palladium silver bromide (PdAg2Br6) (P-31m); DFT-PBEsol (remark: without LO-TO splitting); highest Γ-point phonon frequency: 211 cm^-1
niobium titanium silicide (NbTiSi4) (Amm2); DFT-PBEsol (remark: without LO-TO splitting); highest Γ-point phonon frequency: 455 cm^-1
orthorhombic BeSiN2 (Pna21), +0.8% biaxial strain in the (001) plane; DFT-r2SCAN (remark: without LO-TO splitting); highest Γ-point phonon frequency: 941 cm^-1
Heusler AlIr2Mn (Fm-3m); DFT-r2SCAN (remark: without LO-TO splitting); highest Γ-point phonon frequency: 317 cm^-1
LiAg4H5 (I4/m), on the lattice of LiAg4F5; SevenNet-l3i5 (machine-learned potential) (remark: doubtful; without LO-TO splitting); highest Γ-point phonon frequency: 1114 cm^-1
ordered ThNI0.75Br0.25 (I4mm); PET-MAD-S 1.6 (machine-learned potential) (remark: without LO-TO splitting); highest Γ-point phonon frequency: 651 cm^-1
Cd5S3SeTe2Zn (Cm); DFT-PBEsol (remark: without LO-TO splitting); highest Γ-point phonon frequency: 293 cm^-1
Mn3O8SbZn2 (R-3m); DFT-PBEsol (remark: not the ground state; without LO-TO splitting); highest Γ-point phonon frequency: 590 cm^-1